1. Bi4TeS5 (C2/m): r²SCAN+rVV10 volume of the conventional unit cell 591.8 Å³, number of formula units Z 2
2. Pb2Hg3SeTe4 (Immm): PET-OMat-S (machine-learned potential) volume of the conventional unit cell (Z = 2) 616.3 Å³, volume per atom 30.82 Å³